r²SCAN run on LaYNi4Sn2 intermetallic (P-6m2, hexagonal) finished: shear modulus = 37.9 GPa, Young's modulus = 98.5 GPa, Poisson ratio = 0.30, density = 7.71 g/cm³, hydrostatic bulk modulus = 71.9 GPa, universal anisotropy index = 0.66
r²SCAN shifted to the HSE06 gap run on ClGdO4Se (C2/m, monoclinic) finished: refractive index at 589 nm (along b) = 1.76, refractive index at 589 nm (along c) = 1.85, refractive index at 589 nm (perpendicular to the bc plane) = 1.88
r²SCAN+rVV10 run on (110)-oriented iridium pentafluoride surface (C2/c, monoclinic), top layer F, then F and F finished: moment within spheres of topmost atoms (Ir) = 0.83 μB
HSE06+D3(BJ) run on C12H12Cl4N2Pt (P-1, triclinic) (remark: doubtful) finished: hole mass (harmonic mean over directions) = 2.284 m_e
r²SCAN run on strontium nickel aluminum silicide SrNiAl4Si2 (P4/mmm, tetragonal) (remark: metallic, and in good metals electrons carry most of the heat) finished: bulk over shear modulus = 1.47, longitudinal sound speed = 6.91 km/s, transverse sound speed = 4.12 km/s, mean sound speed = 4.56 km/s, Debye temperature = 522 K, minimum lattice thermal conductivity = 1.2 W/(m K)
r²SCAN run on cobalt manganese sulfide Co8MnS8 (Fm-3m, cubic) finished: site moments (Mn) = 3.72 μB
r²SCAN run on strontium copper phosphide SrCuP2 (Fmm2, orthorhombic) finished: states at the Fermi level per eV per atom of its element (Sr 4d) = 0.25, states at the Fermi level per eV per atom of its element (Cu 3d) = 0.42, states at the Fermi level per eV per atom of its element (P 3p) = 0.61
r²SCAN run on zirconium cobalt silicide ZrCoSi2 (Immm, orthorhombic) finished: electrons per atom (filled shells, Zr 4d) = 3.2, band centre from the Fermi level (filled shells, Zr 4d) = -2.94 eV, electrons per atom (filled shells, Co 3d) = 8.1, band centre from the Fermi level (filled shells, Co 3d) = -2.27 eV, electrons per atom (filled shells, Si 3p) = 2.9, band centre from the Fermi level (filled shells, Si 3p) = -4.07 eV
r²SCAN run on As2PtSc6Se3 (C2/m, monoclinic) finished: electrons per atom (filled shells, Sc 3d) = 1.8, band centre from the Fermi level (filled shells, Sc 3d) = -2.97 eV, electrons per atom (filled shells, Pt 5d) = 9.0, band centre from the Fermi level (filled shells, Pt 5d) = -3.79 eV, electrons per atom (filled shells, As 4s) = 1.6, band centre from the Fermi level (filled shells, As 4s) = -11.46 eV
r²SCAN with HSE06 band edges run on bismuth rhodium sulfide BiRhS (P213, cubic), N substitutional on S (NS) finished: zero phonon line (electron capture at charge 0) = 0.47 eV, relaxation energy (electron capture at charge 0) = 0.40 eV, mean phonon energy (electron capture at charge 0) = 22 meV, lower bound on the Huang Rhys factor (electron capture at charge 0) = 18.3, classical barrier to nonradiative capture (electron capture at charge 0) = 0.00 eV
r²SCAN+U run on Ca2FeIrO6 (P21/c) finished: electron density of states mass = 6.7 m_e, effective density of conduction states at 300 K = 4.3e+20 per cm³, distance to the next conduction band of its spin = 0.00 eV, hole mass = 3.6 m_e, hole density of states mass = 5.4 m_e, effective density of valence states at 300 K = 3.2e+20 per cm³
r²SCAN run on BaPd2SnS4 (I-42m) finished: colour CIELAB (L*) = 59, colour CIELAB (a*) = 1, colour CIELAB (b*) = 5, colour CIELAB (C*) = 5
r²SCAN run on (411)-oriented Cu2DyGaO7Sr2 surface (Ima2, orthorhombic), top layer Sr, then Cu2O4 (out of Cu2O5) and Dy2O, from the bulk band edges (remark: 4f levels left out) finished: surface ionization energy = 4.56 eV
r²SCAN run on Ag3Al2Ga6InLa3 (F222, orthorhombic) finished: formation energy = -0.57 eV/atom
HSE run on I12K4OTi4 (Cm, monoclinic) finished: theoretical band gap = 1.78 eV
r²SCAN run on lanthanum magnesium titanate (R-3, rhombohedral) finished: electron mass (in the ab plane) = 3.1 m_e, electron mass (along c) = 2.8 m_e
r²SCAN run on ScAuZn (P-6m2) finished: states at Fermi level with spin-orbit coupling = 0.46 per eV per atom
r²SCAN+rVV10 run on Mo(110)/BaMoO4(001) stack finished: shortest distance across = 2.05 Å, interface dipole = 1.25 eV
HSE run on lithium iridium oxide Li4IrO4 (I4/m, tetragonal) (remark: not the ground state; doubtful) finished: mean electron effective mass = 3.65 m_e
r²SCAN+rVV10 run on hexagonal BN(0001)/TiAl(101) stack (remark: this method missed its lab check) finished: static permittivity of the film along the normal = 3.27
r²SCAN+rVV10 run on BaLaSb2Se6 (P21/c), 121Sb Mössbauer spectrum finished: mean isomer shift against InSb = -5.90 mm/s
r²SCAN+rVV10 run on Tl3Br2Cl (Immm) finished: distance to the next valence band = 0.60 eV
r²SCAN+U run on strontium lanthanum cobalt oxide SrLa2Co3O9 (P1, triclinic) finished: energy above hull = 20 meV/atom, density = 6.69 g/cm³
PBEsol+DMFT run on Zn3NiO4 (Cmmm) (remark: not the ground state) finished: largest lasting moment of a d shell in the paramagnet = 1.889 μB, largest instantaneous moment of a d shell = 1.917 μB